DFT results

Calculations on the 119Sn Mössbauer spectrum of Pu4Sn3O4 (space group I4/mmm) with r²SCAN yield a mean isomer shift against CaSnO3 or SnO2 of 2.21 mm/s.